Calculations on tetragonal EuCuTeF (space group P4/nmm) with r2SCAN yield a unit cell volume of 161.8 Å³ and a number of atoms in the cell of 8.
Calculations on tetragonal Sn4S5 (space group I4/m) with PBEsol yield a unit cell volume (18 atoms) of 427.3 Å³.